Calculated properties

Compound & Space group & Theory & Undoped Seebeck coefficient with scattering by density of states (900 K) [μV/K] \\
\hline
Ag$_{2}$Se$_{3}$Si & P2$_{1}$/c & HSE06 with spin–orbit coupling & -904 \\